Simulation summary

Compound & Symmetry & Functional & Result \\
\hline
InGa$_{4}$P$_{4}$Sb & Imm2, orthorhombic & PET-OMat-S (machine-learned potential) & volume of the conventional unit cell 468.4 Å³; number of atoms in the cell 20 \\
CsCu4Se3 & P4/mmm & r2SCAN+rVV10 & volume of the unit cell 164.6 Å³; number of formula units Z 1; volume per atom 20.57 Å³ \\
AlB$_{5}$N$_{6}$ & R32, rhombohedral & PBE+D3(BJ) & cell volume V (hexagonal axes) 342.3 Å³; number of formula units Z 3 \\
ScPtPdIn & F$\bar{4}$3m, cubic & MACE-MPA-0 (machine-learned potential) & cell volume 286.7 Å³; number of atoms in the cell 16 \\
Ag$_{2}$HgBr$_{4}$ & I$\bar{4}$, tetragonal & SCAN+rVV10 & unit-cell volume 420.0 Å³; number of atoms in the cell 14 \\
SrV$_{10}$O$_{15}$ & Cmce, orthorhombic & r2SCAN+U & volume of the unit cell (104 atoms) 1112 Å³; volume per atom 10.69 Å³ \\
Ba$_{4}$AgTa$_{3}$O$_{12}$ & R$\bar{3}$m, rhombohedral & r2SCAN & volume of the unit cell (hexagonal axes) 882.0 Å³; number of formula units Z 3; volume per atom 14.70 Å³ \\
MgSnGe2O7 & C2 & PBEsol & cell volume (22 atoms) 270.8 Å³ \\
MgYPd4SnPb & C2/m & r2SCAN & cell volume 594.4 Å³; number of atoms in the cell 32 \\
LiNiSi$_{2}$ & Cmcm, orthorhombic & PBE & unit cell volume (16 atoms) 209.1 Å³ \\
Ru$_{2}$P$_{2}$SeS & P2$_{1}$, monoclinic & HSE06 & unit cell volume 184.0 Å³; number of formula units Z 2 \\
ZnCd$_{3}$SeTe$_{3}$ & Pmm2, orthorhombic & LDA & conventional cell volume 236.4 Å³; number of atoms in the cell 8 \\